Calculated properties

ordered PdAl₁.₇₅In₀.₂₅ (space group P4̄3m, #215) by DFT (LDA) → formation energy -0.60 eV per atom
KCuAuBr₆ (space group P1, #1) by r²SCAN+U+rVV10 → formation energy -0.63 eV per atom
Nb₅Al (space group Cmmm, #65) by DFT (r2SCAN) → formation energy -0.13 eV per atom
CeTiGe (space group I4/mmm) by DFT (r2SCAN) → formation energy -0.72 eV per atom
NiPdSi₂ (space group Pmc2₁, #26) by DFT (r2SCAN) → formation energy -0.47 eV per atom
TlSe-type InGaSe2 (space group I4/mcm) by r²SCAN+rVV10 → formation energy -0.58 eV per atom
vacancy-ordered double perovskite dicesium tin hexaiodide by vdW-DF3-opt2 → formation energy -0.94 eV per atom
Na₂PdH₄ (space group I4/mmm, #139) by DFT (r2SCAN) → formation energy -0.32 eV per atom
Sr₄Zn (space group I4/mmm, #139) by PET-OMAD-S (machine-learned potential) → formation energy -0.05 eV per atom
tungsten(IV) telluride (space group P6₃mc, #186) by RPA@r²SCAN → formation energy 0.08 eV per atom; vs measured: WTe2 (Pmn21): formation enthalpy = -38 kJ/mol (single crystal, 298.15 K, fluorine combustion calorimetry)
BaCuVS3 (space group Cmcm) by DFT (r2SCAN) → formation energy -1.41 eV per atom
C₁₀H₁₆CoO₁₀ (space group P1̄, #2) by r²SCAN+U+rVV10 → formation energy -0.69 eV per atom
Na₃FeSn₃S₈ (space group R3̄m, #166) by DFT (r2SCAN) → formation energy -0.78 eV per atom
SrCa₂LaIr (space group P4/mmm, #123) by DFT (r2SCAN) → formation energy -0.32 eV per atom
ordered HgS₀.₇₅Se₀.₂₅ (space group I4/mmm, #139) by PET-MAD-S 1.6 (machine-learned potential) → formation energy -0.09 eV per atom
BeZnTe₂ (space group P3m1, #156) by DFT (PBEsol) → formation energy -0.34 eV per atom
Mg3Pd2 (space group R-3) by DFT (r2SCAN) → formation energy -0.53 eV per atom
YSc₂Mo₄Ge₂Si₂ (space group Immm, #71) by DFT (r2SCAN) → formation energy -0.57 eV per atom
Na2Ni2MnO6 (space group C2/m) by r²SCAN+U → formation energy -1.54 eV per atom
Th₂SiTe₂ (space group R3̄m, #166) by HSE06+D3 → formation energy -1.01 eV per atom
Ti₆N (space group P3̄1c, #163) by DFT (r2SCAN) → formation energy -0.61 eV per atom
Tl₂GeS (space group I4̄2d, #122) by BEEF-vdW → formation energy 0.07 eV per atom
CsBiGeI₆ (space group P312, #149) by r²SCAN+rVV10 → formation energy -0.69 eV per atom
NbPt₃ (space group I4/mmm, #139) by DFT (r2SCAN) → formation energy -0.71 eV per atom
MnIrO₄ (space group Cmmm, #65) by DFT (r2SCAN) → formation energy -1.44 eV per atom
Sc2PtSn (space group P4/mmm) by DFT (r2SCAN) → formation energy -0.93 eV per atom
SrLaNaSSe₂ (space group Cmcm, #63) by r²SCAN+D3(BJ)-ATM → formation energy -2.04 eV per atom
BiMnSnO6 (space group Pc) by r²SCAN+U → formation energy -1.58 eV per atom
Ni₉GaGe₂ (space group P3̄m1, #164) by mBEEF (remark: doubtful: it includes the strain energy of another functional's geometry) → formation energy -0.33 eV per atom
ZnSi₃ (space group P6̄m2, #187) by BEEF-vdW → formation energy 0.47 eV per atom
Y₂ScIr₂ (space group P4/mbm, #127) by DFT (r2SCAN) → formation energy -0.81 eV per atom
LiScUS₄ (space group Imma, #74) by DFT (r2SCAN) → formation energy -1.90 eV per atom